Calculated properties

BaZnCO$_{3}$F$_{2}$ (space group P6$_{3}$/m), temp. 300 K by r²SCAN => phonon frequency below which 50% of the heat is carried for a grain size of 100 nm 60 cm-1, phonon frequency below which 90% of the heat is carried for a grain size of 100 nm 277 cm-1
V3Ir4Al8 (space group Pm-3m) by PBEsol+DMFT => largest long-lived d-shell local moment in the paramagnetic state 2.377 Bohr magnetons, max. instantaneous d moment 2.812 Bohr magnetons
YBiS (space group P4/nmm) by r²SCAN => density of electronic states g(E) within roughly 0.4 eV on either side of the Fermi level 0.074 states/eV per atom, maximum phonon frequency at Γ (simulation cell) 290.2 cm-1
Cu$_{2}$TiO$_{6}$Se (space group Pbcm) by r2SCAN+rVV10 => maximum local magnetic moment 0.65 Bohr magnetons, magnetization 0.00 T, energy advantage of parallel spin alignment over the best alternative arrangement -15 meV per magnetic atom